Simulation summary

[BEEF-vdW] Zn₃Pt₂Rh (P4/mmm, no. 123), (110) face, 10.7 Å film: surface formation energy = 1.39 J m⁻²
[r2SCAN+rVV10] Na₆ZnZr₃Si₂O₂₄P₄ (P1, no. 1), (100) face: surface formation energy = 0.95 J m⁻²
[r2SCAN meta-GGA] Lu₂Sr₃Si₃O₁₂ (Ia3̄d, no. 230), (211) face (remark: may be polar): surface formation energy = 1.82 J m⁻²
[DFT (PBEsol)] Ir₂Hf₂Ca (I4/mmm, no. 139), (100) face, 4.4 Å film: surface formation energy = 1.59 J m⁻²
[r2SCAN+U] K2NiF4-type MnK₂F₄, (101) face, outermost layer half a plane of F, subsurface K: surface formation energy = 0.43 J m⁻²
[r2SCAN+rVV10] GaAu (Pnma, no. 62), (100) face: surface formation energy = 1.18 J m⁻²
[r2SCAN meta-GGA] Zr(SeO3)2 (P21/c), (011) surface, ending in O over Se and O: surface formation energy = 0.59 J m⁻²
[DFT (PBEsol)] Ir2PtNiAl4 (P4mm), (110) surface, 6.2 Å film: surface formation energy = 1.93 J m⁻²
[r2SCAN meta-GGA] Zr2GeTe (P63/mmc), (0001) surface: surface formation energy = 1.16 J m⁻²
[DFT (PBEsol)] RhV₂C (P6₃/mmc, no. 194), (112̄0) face, 5.7 Å film: surface formation energy = 3.23 J m⁻²
[r2SCAN meta-GGA] Ga₄GeAs₃ (P4̄3m, no. 215), (331) face: surface formation energy = 0.76 J m⁻²
[r2SCAN meta-GGA] YSbS₃ (P2₁/m, no. 11), (010) face, 12.2 Å film: surface formation energy = 0.49 J m⁻²
[r2SCAN+rVV10] CaBi2Nb2O9 (Cmc21), (110) surface (remark: perhaps lowered by a distortion): surface formation energy = 1.17 J m⁻²
[MS0] InNiSc₂ (P4/mmm, no. 123), (110) face, 11.2 Å film (remark: doubtful: it includes the strain energy of another functional's geometry): surface formation energy = 1.25 J m⁻²
[r2SCAN meta-GGA] IrSbP (P2₁/c, no. 14), (001) face, outermost layer Sb, subsurface P: surface formation energy = 1.36 J m⁻²
[HSE06 hybrid DFT] Al₂La₂Ge (Cmcm, no. 63), (100) face, 6.1 Å film (remark: doubtful: it includes the strain energy of another functional's geometry): surface formation energy = 1.07 J m⁻²